- rhombohedral Y₂C [R3̄m], external pressure of 6 GPa: r²SCAN resistivity–mean free path product in the basal plane 16.36 10⁻¹⁶ Ω m², c-axis resistivity–mean free path product 33.66 10⁻¹⁶ Ω m²